Computed values

At the r2SCAN+rVV10 level, GaGeAsS (P3m1) (evaluated at temperature T = 600 K) shows a median mean free path (MFP) of heat-conducting phonons of 38 nm, a median speed of heat-carrying phonons of 2.4 km/s and a median heat-carrier lifetime of 14 ps.
According to r2SCAN, Ag3Mg2PtO6 (C2/m) (at 300 K) has a median mean free path (MFP) of heat-conducting phonons of 96 nm, a median speed of heat-carrying phonons of 2.9 km/s and a median heat-carrier lifetime of 32 ps.
At the r2SCAN level, lanthanum vanadate (I4<sub>1</sub>/a) (evaluated at temperature T = 300 K) shows a median mean free path (MFP) of heat-conducting phonons of 23 nm, a median speed of heat-carrying phonons of 2.8 km/s and a median heat-carrier lifetime of 6.4 ps.
According to r2SCAN, Ta2Ir2InSb (I-42d) (at 300 K) has a median mean free path (MFP) of heat-conducting phonons of 72 nm, a median speed of heat-carrying phonons of 2.3 km/s and a median heat-carrier lifetime of 24 ps.
At the r2SCAN+rVV10 level, grumiplucite (Bi2HgS4) (C2/m) (at 300 K) shows a median mean free path (MFP) of heat-conducting phonons of 25 nm, a median speed of heat-carrying phonons of 1.4 km/s and a median heat-carrier lifetime of 18 ps.
According to r2SCAN, CuGeSiP3 (Cm) (at 300 K) has a median mean free path (MFP) of heat-conducting phonons of 360 nm, a median speed of heat-carrying phonons of 3.5 km/s and a median heat-carrier lifetime of 89 ps.
According to r2SCAN, InAl<sub>2</sub>N<sub>3</sub> (Cmc2<sub>1</sub>) (evaluated at temperature T = 600 K) has a median mean free path (MFP) of heat-conducting phonons of 250 nm, a median speed of heat-carrying phonons of 4.2 km/s and a median heat-carrier lifetime of 57 ps.
According to r2SCAN+U, SrNiP<sub>2</sub>O<sub>7</sub> (P2<sub>1</sub>/c) (evaluated at temperature T = 300 K) has a median mean free path (MFP) of heat-conducting phonons of 31 nm, a median speed of heat-carrying phonons of 2.9 km/s and a median heat-carrier lifetime of 8.5 ps.
At the r2SCAN+U level, grattarolaite (Fe<sub>3</sub>O<sub>3</sub>(PO<sub>4</sub>)) (evaluated at temperature T = 600 K) shows a median mean free path (MFP) of heat-conducting phonons of 6.1 nm, a median speed of heat-carrying phonons of 3.2 km/s and a median heat-carrier lifetime of 1.9 ps.
At the r2SCAN level, Ba5B4TeO14 (P4/mnc) (at 300 K) shows a median mean free path (MFP) of heat-conducting phonons of 5.5 nm, a median speed of heat-carrying phonons of 2.0 km/s and a median heat-carrier lifetime of 2.7 ps.
At the r2SCAN level, BaSnSi2O6 (Cmcm) (at 600 K) shows a median mean free path (MFP) of heat-conducting phonons of 7.8 nm, a median speed of heat-carrying phonons of 2.7 km/s and a median heat-carrier lifetime of 2.9 ps.
At the r2SCAN+U level, Cr4V2O9 (P-3c1) (at 600 K) shows a median mean free path (MFP) of heat-conducting phonons of 23 nm, a median speed of heat-carrying phonons of 4.1 km/s and a median heat-carrier lifetime of 4.6 ps.
According to r2SCAN+rVV10, YSb3S6 (P21/m) (at 300 K) has a median mean free path (MFP) of heat-conducting phonons of 25 nm, a median speed of heat-carrying phonons of 2.1 km/s and a median heat-carrier lifetime of 12 ps.
At the r2SCAN+rVV10 level, CuBe<sub>2</sub>GaTe<sub>4</sub> (I-42m) (evaluated at temperature T = 600 K) shows a median mean free path (MFP) of heat-conducting phonons of 68 nm, a median speed of heat-carrying phonons of 2.1 km/s and a median heat-carrier lifetime of 30 ps.
According to r2SCAN, Mn<sub>2</sub>CrVSe<sub>6</sub> (R3) (evaluated at temperature T = 600 K) has a median mean free path (MFP) of heat-conducting phonons of 18 nm, a median speed of heat-carrying phonons of 2.3 km/s and a median heat-carrier lifetime of 7.5 ps.
At the r2SCAN level, BaHo<sub>2</sub>PdO<sub>5</sub> (P4/mbm) (evaluated at temperature T = 600 K) shows a median mean free path (MFP) of heat-conducting phonons of 4.4 nm, a median speed of heat-carrying phonons of 2.5 km/s and a median heat-carrier lifetime of 1.8 ps.
According to r2SCAN+rVV10, Ag2ZnSnTe3S (Cm) (at 300 K) has a median mean free path (MFP) of heat-conducting phonons of 18 nm, a median speed of heat-carrying phonons of 1.4 km/s and a median heat-carrier lifetime of 14 ps.
According to r2SCAN, BaCeN2 (P63/mmc) (at 300 K) has a median mean free path (MFP) of heat-conducting phonons of 7.0 nm, a median speed of heat-carrying phonons of 2.3 km/s and a median heat-carrier lifetime of 3.6 ps.
At the r2SCAN level, LaBiO<sub>3</sub> (Pnma) (evaluated at temperature T = 600 K) shows a median mean free path (MFP) of heat-conducting phonons of 4.8 nm, a median speed of heat-carrying phonons of 1.9 km/s and a median heat-carrier lifetime of 3.0 ps.
According to r2SCAN, Sr2MnS3 (Pnma) (at 300 K) has a median mean free path (MFP) of heat-conducting phonons of 21 nm, a median speed of heat-carrying phonons of 2.5 km/s and a median heat-carrier lifetime of 7.1 ps.
At the r2SCAN level, Mg2Zn3SeS4 (I-4m2) (at 600 K) shows a median mean free path (MFP) of heat-conducting phonons of 45 nm, a median speed of heat-carrying phonons of 2.5 km/s and a median heat-carrier lifetime of 18 ps.
According to r2SCAN, tetragonal thulium pyrogermanate (evaluated at temperature T = 600 K) has a median mean free path (MFP) of heat-conducting phonons of 23 nm, a median speed of heat-carrying phonons of 2.6 km/s and a median heat-carrier lifetime of 6.7 ps.
At the r2SCAN+U level, MnSn<sub>2</sub>O<sub>6</sub> (P4<sub>2</sub>/mnm) (evaluated at temperature T = 600 K) shows a median mean free path (MFP) of heat-conducting phonons of 42 nm, a median speed of heat-carrying phonons of 3.8 km/s and a median heat-carrier lifetime of 9.4 ps.
At the r2SCAN level, Sr<sub>2</sub>PtN<sub>2</sub> (I4/mmm) (evaluated at temperature T = 300 K) shows a median mean free path (MFP) of heat-conducting phonons of 31 nm, a median speed of heat-carrying phonons of 2.0 km/s and a median heat-carrier lifetime of 15 ps.